Task: estimate the HSE06 hybrid DFT result for CrRh2Si (I4/mmm, no. 139).
Answer: calculated band-gap energy 0.00 eV